Formula & Space group & Functional & Elastic constant C13 [GPa] & Elastic constant C33 [GPa] & Elastic constant C44 [GPa] & Poisson's ratio (Hill average) & Longitudinal speed of sound in a polycrystal [km/s] & Transverse speed of sound in a polycrystal [km/s] \\
\hline
LaPd2Au & #123 & GGA-PBEsol & 92.15 & 184.9 & 22.64 & 0.376 & 3.753 & 1.671 \\